formula	symmetry	case	method	peak thermoelectric power factor per relaxation time at room temperature [×10¹⁰ W/(m K² s)]	peak thermoelectric power factor per relaxation time at 600 K [×10¹⁰ W/(m K² s)]	peak thermoelectric power factor per relaxation time at 900 K [×10¹⁰ W/(m K² s)]
monoclinic Au2SbS2	#12	holes in the valence band	HSE06+SOC	13	31	41
cubic PtIn6Si2O9	#225	holes in the valence band	r2SCAN+SOC	16	15	16
orthorhombic GeF2	#19	conduction electrons	HSE06+SOC	13	38	59
monoclinic Ga3PTe3	#8	conduction electrons	HSE06+SOC	7.4	25	47